Calculated properties

YPd6Au2 [P42/mnm, tetragonal] | DFT (r2SCAN) | ħω_p (intraband, unscreened): 4.10 eV | minimum Drude plasma frequency over polarization directions: 3.49 eV | Q_LSP (−ε′/ε″) at 633 nm: 0.12 | total solar absorptance of an opaque surface: 41 % | visible light transmittance of a 10 nm film: 28 % | spectral width of the indefinite-permittivity range: 0.00 eV
AcC2 [I4/mmm, tetragonal] | DFT (r2SCAN) | EFG V_zz (Ac): -31.8 ×10²¹ V/m² | Ac-site field-gradient asymmetry parameter: 0.00 | EFG V_zz (C): -6.15 ×10²¹ V/m² | C-site field-gradient asymmetry parameter: 0.00
RaPuO4(OH)·H2O [P-1] | r2SCAN+U | average Bader volume of Ra: 27.9 Å³ | average Bader volume of Pu: 13.6 Å³ | average Bader volume of O: 16.5 Å³ | average Bader volume of H: 2.2 Å³
Mg14CuGa [P-6m2, hexagonal] | DFT (r2SCAN) | R at λ = 450 nm: 88 % | R at λ = 550 nm: 89 % | R at λ = 633 nm: 88 % | R at λ = 650 nm: 88 %
YMo2Ga4 [I4/mmm, tetragonal] | DFT (r2SCAN) | E_f: -0.41 eV per atom
Sr2Al3O6(110) surface [I-43m, cubic] | DFT (r2SCAN) | WF: 3.04 eV
RaRuF6 [R-3m, rhombohedral] | r2SCAN shifted to the HSE06 gap | computed offset of the absorption onset above the band gap: 0.07 eV | threshold energy for direct absorption of 10 per micrometer: 6.10 eV | coefficient of direct absorption for 589 nm light: 0.00 per μm | ideal solar conversion efficiency of a 0.5 micron thick PV cell without phonon-assisted absorption: 3.3 %
Mg4PdBi [C2/c] | DFT (r2SCAN) | nearest-neighbour bond length d(Mg–Pd): 2.64 Å | nearest-neighbour bond length d(Mg–Bi): 3.01 Å
lithium oxide (Li2O) [Fm-3m, cubic] | DFT (r2SCAN) | K/G: 1.15 | compressional wave velocity: 9.53 km s⁻¹ | transverse speed of sound: 6.05 km s⁻¹ | average speed of sound: 6.65 km s⁻¹ | θ_Debye: 992 K | amorphous limit of the lattice thermal conductivity: 3.0 W/m·K
ScRuRhGe [F-43m, cubic] | DFT (r2SCAN) | B_0: 199 GPa
Ca2In6Sn [P-3m1, trigonal] | DFT (r2SCAN) | imaginary dielectric function ε_2 (interband only) at 0.5 eV: 125 | imaginary dielectric function ε_2 (interband only) at 0.75 eV: 76 | imaginary dielectric function ε_2 (interband only) at 1 eV: 51 | imaginary dielectric function ε_2 (interband only) at 1.25 eV: 40 | imaginary dielectric function ε_2 (interband only) at 1.5 eV: 30 | imaginary dielectric function ε_2 (interband only) at 2 eV: 21
Bi2MnHfS6 [Pbcn, orthorhombic] | r2SCAN+rVV10 | V/N: 22.1 Å3/atom
Sr4Ca5 [I4/mmm], (100) surface, ending in Sr2Ca over 2 Ca | DFT (r2SCAN) | WF: 2.64 eV
Cd4OS3 [Pmn21, orthorhombic] | r2SCAN with spin–orbit coupling (remark: The undoped crystal's own electrons and holes change the coefficient by 10 μV/K or more up to 10¹⁸ per cm³ at 900 K, and the second set's often at heavier doping and lower temperature too. Those values hang on the gap, and on giving electrons and holes the same relaxation time. r2SCAN usually makes a gap too narrow. HSE06 gives these bands a gap of 1.77 eV) | intrinsic σ/τ at 600 K: 8.7e-05 ×10¹⁸ per Ω m s | intrinsic σ/τ at 900 K: 0.0067 ×10¹⁸ per Ω m s
Li5AgIn4Al2Te12 [I-4, tetragonal] | r2SCAN with the gap of HSE06, with independent particles | extinction coefficient κ of the film at a wavelength of 248 nm: 1.56 | 248 nm refractive index (RI) of the film: 2.80
Ca2Co(BO3)2 [C2/m, monoclinic] | r2SCAN+U | nearest-neighbour bond length d(B–O): 1.36 Å | nearest-neighbour bond length d(Co–O): 2.09 Å | nearest-neighbour bond length d(Ca–O): 2.44 Å